Simulation summary

We ran DFT-r2SCAN on Y$_{8}$PdCu$_{2}$ [C2/m] and found that its magnitude of the Cu quadrupole coupling constant is 23.8 MHz and its highest nuclear quadrupole resonance frequency of copper is 13.3 MHz.
When LaCuGe2 [Cmcm] is calculated with DFT-r2SCAN, the mean atomic volume is 20.1 Å³ per atom.
We ran r2SCAN+rVV10 on C7H14ClN10O6Sm [P-1] and found that its n(Sm 5d) per atom summed over filled states is 1.2, its centre of gravity of the occupied Sm 5d states with respect to the top of the valence band is -3.94 eV, its n(C 2p) per atom summed over filled states is 2.3, its centre of gravity of the occupied C 2p states with respect to the top of the valence band is -5.90 eV, its n(O 2p) per atom summed over filled states is 4.7 and its centre of gravity of the occupied O 2p states with respect to the top of the valence band is -3.66 eV.
When CaZnSi$_{3}$O$_{8}$ [P$\bar{1}$] is calculated with DFT-r2SCAN, the mean atoms-in-molecules (AIM) basin volume for Ca is 12.5 Å^3, the mean atoms-in-molecules (AIM) basin volume for Zn is 11.3 Å^3, the mean atoms-in-molecules (AIM) basin volume for Si is 2.8 Å^3 and the mean atoms-in-molecules (AIM) basin volume for O is 17.1 Å^3.